Simulation summary

GaAlN2 (R-3m)
functional: PET-OMat-S (machine-learned potential)
cell volume (hexagonal axes): 108.9 Å³
number of formula units Z: 3
volume per atom: 9.074 Å³

trigonal Sn₅GeAs₄ (No. 156)
functional: r²SCAN
unit cell volume (10 atoms): 295.9 Å³

tetragonal intermetallic LuZrTi₄Co₆ (No. 139)
functional: GGA-PBEsol
volume of the conventional unit cell (Z = 2): 328.0 Å³
volume per atom: 13.67 Å³

Li2In2SiS6 (Cc)
functional: LDA
cell volume V (Z = 4): 909.9 Å³

orthorhombic Au₂ClBr (No. 38)
functional: GGA-PBEsol
volume of the unit cell (8 atoms): 166.5 Å³

BaSr3C8 (C2)
functional: LDA
remark: doubtful: the cell isn't fully relaxed
unit-cell volume: 459.0 Å³
number of formula units Z: 2

Sr2PbTiO6 (P4mm)
functional: GGA-PBEsol
unit-cell volume (10 atoms): 140.9 Å³

orthorhombic cesium rubidium gold phosphide (CsRbAuP) (No. 40)
functional: PET-MAD-S 1.6 (machine-learned potential)
conventional cell volume (Z = 4): 532.9 Å³
volume per atom: 33.31 Å³

orthorhombic intermetallic NbRu₂CoAl₂ (No. 51)
functional: AM05
cell volume: 162.1 Å³
number of formula units Z: 2

rhombohedral V₃IrGeSi₃ (No. 146)
functional: N12
unit cell volume (hexagonal axes, Z = 3): 317.0 Å³
volume per atom: 13.21 Å³

rhombohedral cadmium indium oxide (Cd₂In₂O₅) (No. 160)
functional: r²SCAN
conventional cell volume (hexagonal axes, Z = 3): 396.3 Å³
volume per atom: 14.68 Å³

orpiment (As₂S₃)
functional: GGA-PBEsol
cell volume V: 442.8 Å³
number of atoms in the cell: 20